Computed values

Within r²SCAN, KCu2PaSe4 (Cm, No. 8) is found to have a cell volume of 442.9 Å³ and a number of atoms in the cell of 16. Cd3SiO4F2 (Pnma, No. 62) was studied in HSE, where its volume of the unit cell equals 552.0 Å³ and its number of atoms in the cell equals 40. BaPdZnAs2 (I-4m2, No. 119) was studied in MS-B86bl, where its unit cell volume (10 atoms) equals 221.1 Å³. Within r²SCAN, HfTi2TaNbC5 (Cm, No. 8) is found to have a unit-cell volume (Z = 2) of 220.6 Å³. Within Tersoff (force field), low quartz (SiO2) is found to have a cell volume V of 123.6 Å³, a number of formula units Z of 3 and a volume per atom of 13.74 Å³. Li4Tl2Al2Se3S5 (P1, No. 1) was studied in SevenNet-0 (machine-learned potential), where its cell volume equals 378.7 Å³ and its number of formula units Z equals 1. Within GFN1-xTB (tight binding), Al2PAs (P3m1, No. 156) is found to have a unit cell volume (12 atoms) of 257.6 Å³. Within HSE, CaTaF7 (P21/m, No. 11) is found to have a cell volume V (18 atoms) of 293.4 Å³. Within HISS, BaCaO2 (P63/mmc, No. 194) is found to have a unit cell volume of 134.2 Å³ and a number of formula units Z of 2. Within PET-OMAD-S+D3(BJ) (machine-learned potential), Al2SeS (P-6m2) is found to have a cell volume V (8 atoms) of 174.7 Å³. Within PET-OMAD-S (machine-learned potential), Zn3Sn3Se5Te (C2/m, No. 12) is found to have a volume of the unit cell (Z = 2) of 554.5 Å³. Within HISS, VCu7 (Fm-3m) is found to have a unit cell volume (32 atoms) of 405.8 Å³ and a volume per atom of 12.68 Å³.